Simulation summary

r2SCAN+rVV10 predicts that Cs2GeB4S9 (C2) has a number of 5p electrons per cesium atom in filled states of 6.0, a VBM-referenced center of mass of the occupied Cs 5p partial DOS of -7.83 eV, a number of 4s electrons per germanium atom in filled states of 1.2, a VBM-referenced center of mass of the occupied Ge 4s partial DOS of -10.15 eV, a number of 4p electrons per germanium atom in filled states of 2.2 and a number of 2p electrons per boron atom in filled states of 2.3.

DFT-r2SCAN gives a random alloy of Ba3V0.5P1.5O8 (R-3m) a mixing enthalpy of 1.2 meV atom⁻¹, an alloy interaction parameter of 0.040 eV per shared site, a crystallographic density D<sub>x</sub> of 5.20 g/cm^3 and an excess volume over the linear Vegard interpolation between end members of 0.0 %.

r2SCAN + SOC predicts that Ta6MoFe5 (Cmmm) has a magnetocrystalline anisotropy K of 7.39 MJ/m³ and a magnetic anisotropy ΔE of 1.6 meV per magnetic atom.

SevenNet-l3i5 (machine-learned potential) predicts that MnCu2Sb (Fm-3m) has a lowest optical phonon frequency at Γ (imaginary shown as negative) of 78.30 cm^-1.